Calculated properties

With r²SCAN+U, we obtain for MnNaK2F6 (I4/mmm) a conduction-band effective mass parallel to the ab plane of 3.4 m_0.

Calculations on LiCu3O2 (Ibam) with r2SCAN meta-GGA yield a b-axis electron effective mass of 0.19 m_0, an electron effective mass m_e* along the c direction of 0.30 m_0 and a m_e*[100] of 0.44 m_0.

Calculations on Cs2OsOCl5 (I4mm) with r²SCAN+rVV10 yield a conduction-band effective mass parallel to the ab plane of 15 m_0 and an electron effective mass m_e* along the c direction of 45 m_0.

With r²SCAN+rVV10, we obtain for YSb3S6 (P2_1/m) a b-axis electron effective mass of 0.35 m_0, an electron effective mass m_e* at 7° from c of 0.55 m_0 and an effective mass of electrons at an angle of 7° to the normal of the (100) plane of 2.7 m_0.

Calculations on ZrBiAgS4 (Imma) with r2SCAN meta-GGA yield a b-axis electron effective mass of 0.37 m_0, a m_e*[100] of 0.43 m_0 and an electron effective mass m_e* along the c direction of 1.2 m_0.

Calculations on Zn2OS (I-42d) with r2SCAN meta-GGA yield a conduction-band effective mass parallel to the ab plane of 0.20 m_0 and an electron effective mass m_e* along the c direction of 0.19 m_0.

With r2SCAN meta-GGA, we obtain for TiFeKS3 (Cmcm) a m_e*[100] of 0.66 m_0, an electron effective mass m_e* along the c direction of 3.0 m_0 and a b-axis electron effective mass of 12 m_0.

With r²SCAN+rVV10, we obtain for HfPu2K2Se6 (C2/m) a m_e*[100] of 26 m_0 and a b-axis electron effective mass of 50 m_0.

With r²SCAN+U, we obtain for VK2FrO4 (I-42m) a conduction-band effective mass parallel to the ab plane of 1.4 m_0 and an electron effective mass m_e* along the c direction of 7.2 m_0.

Calculations on SiS2 (P2_1/c) with r²SCAN+rVV10 yield an electron effective mass m_e* at 3° from c of 0.51 m_0, a b-axis electron effective mass of 0.80 m_0 and an effective mass of electrons at an angle of 3° to the normal of the (100) plane of 1.3 m_0.

Calculations on MoRb6P4 (P6_3mc) with r²SCAN+rVV10 yield a conduction-band effective mass parallel to the ab plane of 1.9 m_0 and an electron effective mass m_e* along the c direction of 2.5 m_0.

With r²SCAN+rVV10, we obtain for ordered Hf0.25Zr0.75S2 (R-3m) a conduction-band effective mass parallel to the ab plane of 0.52 m_0 and an electron effective mass m_e* along the c direction of 0.90 m_0.

With r²SCAN+rVV10, we obtain for Ag5Br4F (R3m) a conduction-band effective mass parallel to the ab plane of 0.35 m_0 and an electron effective mass m_e* along the c direction of 0.26 m_0.

Calculations on SnTlRbF6 (P-31c) with r2SCAN meta-GGA yield a conduction-band effective mass parallel to the ab plane of 1.9 m_0 and an electron effective mass m_e* along the c direction of 0.35 m_0.

Calculations on Co6Zn4MgO16 (Cm) with r²SCAN+U yield a b-axis electron effective mass of 1.7 m_0 and a m_e*[100] of 1.8 m_0.

Calculations on Li3FeV(PO4)2(OH)2 (P1) with r²SCAN+U yield an electron effective mass m_e* along the c direction of 11 m_0.